Calculated properties

At the DFT-HSE06 level, Ti3Ni (P4/mmm) shows a unit cell volume (4 atoms) of 60.31 Å³ and a volume per atom of 15.08 Å³.

According to rVV10, AlB5As6 (P-62m) has a unit cell volume (12 atoms) of 246.7 Å³.

At the MACE-MPA-0 (machine-learned potential) level, GeS2 (I-42d) shows a unit cell volume of 304.1 Å³ and a number of atoms in the cell of 12.

At the DFT-r2SCAN level, Sr2ZrSnO6 (P4/mmm) shows a unit cell volume (10 atoms) of 138.4 Å³.

At the DFT-PBE level, CdZn4S5 (I-4) shows a unit cell volume of 424.2 Å³, a number of formula units Z of 2 and a volume per atom of 21.21 Å³.

At the DFT (LDA) level, MoIr3Al2 (P4/mmm) shows a unit cell volume of 81.07 Å³, a number of atoms in the cell of 6 and a volume per atom of 13.51 Å³.

At the DFT-r2SCAN level, Pd2P2O7 (C2/c) shows a unit cell volume (44 atoms) of 557.0 Å³ and a volume per atom of 12.66 Å³.

According to r2SCAN+SOC, NbRuAl (Cmcm) has a unit cell volume (12 atoms) of 189.4 Å³.

At the r2SCAN+D3(BJ)-ATM level, ordered Hf0.5Zr0.5NbN2 (P3m1) shows a unit cell volume (8 atoms) of 89.19 Å³.

At the r2SCAN+rVV10 level, SbSF (Pna2_1) shows a unit cell volume of 243.7 Å³ and a number of atoms in the cell of 12.

At the DFT-PBEsol level, Hf4FeZn (P4/mmm) shows a unit cell volume of 107.7 Å³ and a number of atoms in the cell of 6.

According to MACE-MPA-0 (machine-learned potential), NiAgIn3 (P3m1) has a unit cell volume of 103.2 Å³ and a number of formula units Z of 1.

At the DFT-r2SCAN level, SrCdOTe (Cmc21) shows a unit cell volume of 421.9 Å³, a number of atoms in the cell of 16 and a volume per atom of 26.37 Å³.

At the PET-OMAD-S (machine-learned potential) level, ordered In0.4Al0.6As0.8P0.2 (R3m) shows a unit cell volume (hexagonal axes) of 731.6 Å³ and a number of atoms in the cell of 30.

At the DFT-r2SCAN level, SrLu2O4 (Pnma) shows a unit cell volume of 389.2 Å³ and a number of atoms in the cell of 28.

At the DFT-r2SCAN level, MgCdZn2S4 (I-4) shows a unit cell volume of 346.7 Å³ and a number of formula units Z of 2.